Calculated properties

| Crystal | Space group | Case | Functional | Remark | Result |
|---|---|---|---|---|---|
| potassium cadmium neptunium oxide K<sub>3</sub>CdNp<sub>2</sub>O<sub>9</sub> | P3m1 | - | r²SCAN+U | - | cell volume per atom 15.3 Å3/atom |
| gold plutonium oxide AuPuO<sub>5</sub> | P-1 | - | r²SCAN | - | hull distance 184 meV atom⁻¹; atomisation energy per atom 4.39 eV per atom; theoretical density 8.44 g/cm3; E<sub>form</sub> (SOC) -1.513 eV per atom |
| Cs<sub>2</sub>TeI<sub>4</sub>Cl<sub>2</sub> | I4/mmm | - | r²SCAN+rVV10 | - | electron DOS mass m<sub>de</sub> 1.1 m_e; 300 K effective density of conduction-band states N<sub>C</sub> 2.8e+19 cm^-3; E<sub>CB2</sub> − E<sub>CB1</sub> 1.09 eV; m<sub>h</sub>* 1.0 m_e; hole DOS mass m<sub>dh</sub> 2.7 m_e; valence-band effective DOS at 300 K 1.1e+20 cm^-3 |
| manganese titanium sulfide Mn<sub>2</sub>TiS<sub>6</sub> | C2/m | - | r²SCAN+rVV10 | - | stiffness coefficient c<sub>44</sub> 36.5 GPa; stiffness coefficient c<sub>55</sub> 35.7 GPa; stiffness coefficient c<sub>66</sub> 27.2 GPa; stiffness coefficient c<sub>15</sub> 15.9 GPa; stiffness coefficient c<sub>25</sub> 6.6 GPa; stiffness coefficient c<sub>35</sub> 31.4 GPa |
| intermetallic VCo<sub>3</sub>Al<sub>2</sub> | P4/mmm | under uniaxial strain of +2.4% in the [001] direction | HSE | doubtful: the run may have ended in a false, metastable or unconverged electronic or spin state | lowest Γ-point phonon frequency excluding acoustic modes (imaginary reported as negative) -314.8 1/cm |
| scandium indium telluride ScInTe<sub>3</sub> | Cmc2<sub>1</sub> | - | the study of doping limits (r²SCAN+rVV10, against HSE06's band edges) | - | upper limit of the Fermi level under n-type doping, measured down from the CBM 0.00 eV; p-type doping limit relative to the valence band maximum -0.24 eV |
| HfSn<sub>3</sub>S<sub>4</sub>Se<sub>4</sub> | Pm | - | SCAN+rVV10 | doubtful: it includes the strain energy of another functional's geometry | formation enthalpy -0.70 eV per atom |
| indium aluminum arsenide In<sub>2</sub>AlAs<sub>3</sub> | I4/mmm | - | GGA-PBEsol | - | cell volume per atom 21.2 Å3/atom |
| chromium oxide CrO<sub>3</sub> | P2<sub>1</sub>/c | - | r²SCAN+rVV10 | - | principal EFG component V<sub>zz</sub> at the Cr site -4.68 ×10²¹ V/m²; EFG asymmetry parameter η at the Cr site 0.42; magnitude of the Cr quadrupole coupling constant 17.0 MHz; highest nuclear quadrupole resonance frequency of chromium 8.73 MHz |
| Hg<sub>2</sub>GeSiP<sub>4</sub> | I-4 | positive charge carriers (holes) | r²SCAN with spin–orbit coupling | The undoped crystal's own electrons and holes change the coefficient by 10 μV/K or more up to 10¹⁸ per cm³ at 900 K, and the second set's often at heavier doping and lower temperature too. Those values hang on the gap, and on giving electrons and holes the same relaxation time. r2SCAN usually makes a gap too narrow. HSE06 gives these bands a gap of 1.43 eV | largest ratio of power factor to scattering time at 300 K 13 ×10¹⁰ W/(m K² s); largest ratio of power factor to scattering time at 600 K 40 ×10¹⁰ W/(m K² s); largest ratio of power factor to scattering time at 900 K 66 ×10¹⁰ W/(m K² s) |
| cobalt nickel germanide Co<sub>2</sub>NiGe | P4/mmm | - | r²SCAN | - | Ge 4p orbital occupancy per atom 3.1; occupied Ge 4p band centre relative to E<sub>F</sub> -4.87 eV |
| Mg2LaCdP3 | P63/mmc | - | HSE | - | lowest Γ-point phonon frequency excluding acoustic modes (imaginary reported as negative) 15.66 1/cm |
| TiSi<sub>2</sub>(111) [Fddd]/tetragonal AlGaAs<sub>2</sub>(100) [zincblende (110)] | - | - | r²SCAN+rVV10 | - | shortest nearest-neighbour distance across the interface 2.39 Å; potential step due to the interface dipole 0.34 eV |
| thallium silver plutonium telluride TlAgPuTe<sub>3</sub> | Cmcm | - | r²SCAN+rVV10 | - | spacing between the uppermost valence band and the next one of like spin 0.00 eV |
| intermetallic CrRu<sub>3</sub> | Imm2 | - | r²SCAN | - | ω<sub>p</sub> 4.91 eV; v<sub>F</sub>,rms 3.96 ×10⁵ m/s; product of electrical resistivity ρ and carrier mean free path λ 9.03 ×10⁻¹⁶ Ω m²; ω<sub>p</sub>,min 3.52 eV; Drude plasma energy (maximum over directions) 5.56 eV; ρλ product along the best axis 7.42 ×10⁻¹⁶ Ω m² |
| intermetallic CrPd<sub>2</sub> | P2<sub>1</sub>/m | -2.4% (001) biaxial strain | GGA-PBEsol | - | a-axis lattice constant 3.670 Å; b 3.813 Å; cell parameter along the c axis 6.172 Å; theoretical density 10.66 g/cm3; mean nearest-neighbour (NN) spacing 2.643 Å; shortest Pd–neighbor distance in the first coordination shell 2.639 Å |
| Ti2WIn | Fm-3m | - | r²SCAN+rVV10 | - | cell volume per atom 16.9 Å3/atom |
| C8H16CaO9P2 | C2/c | - | r²SCAN+rVV10 | - | hull distance 79 meV atom⁻¹; atomisation energy per atom 4.70 eV per atom; theoretical density 1.72 g/cm3 |
| gadolinium vanadium oxide Gd<sub>2</sub>V<sub>2</sub>O<sub>7</sub> | P-1 | - | r²SCAN+U | - | valence-band effective DOS at 300 K 4.6e+20 cm^-3; spacing between the uppermost valence band and the next one of like spin 0.01 eV; energy separation between the spin-up and spin-down valence-band maxima 2.51 eV |
| rubidium titanium bromide RbTiBr<sub>3</sub> | P6<sub>3</sub>/mmc | -0.8% (11-20) biaxial strain | r²SCAN | doubtful | spin polarisation of the electronic states near the Fermi level 79.84 % |
| intermetallic MoCo<sub>2</sub>Rh | Cmcm | - | r²SCAN | metallic, and in good metals electrons carry most of the heat | bulk/shear modulus ratio 2.04; compressional wave velocity 6.20 km s⁻¹; transverse speed of sound 3.38 km s⁻¹; average sound velocity 3.77 km s⁻¹; Debye temperature 483 K; amorphous limit of the lattice thermal conductivity 1.3 W/m·K |
| PaOSeCl | R3m | - | r²SCAN+rVV10 | - | Se 4p orbital occupancy per atom 4.2; VBM-referenced center of mass of the occupied Se 4p partial DOS -1.22 eV; Cl 3p orbital occupancy per atom 5.3; VBM-referenced center of mass of the occupied Cl 3p partial DOS -2.90 eV |
| Lu<sub>5</sub>Si<sub>3</sub>/Si(100) contact, with Se segregated at the interface | - | - | r²SCAN | - | energy per unit interface area 0.56 J m-2 |
| yttrium aluminum oxide Y<sub>4</sub>Al<sub>4</sub>O<sub>11</sub> | Pm | - | r²SCAN | signs depend on the cell's orientation | piezoelectric constant e<sub>31</sub> -0.14 C/m²; piezoelectric constant e<sub>32</sub> -0.05 C/m²; piezoelectric constant e<sub>33</sub> 0.08 C/m²; piezoelectric constant e<sub>35</sub> -0.04 C/m² |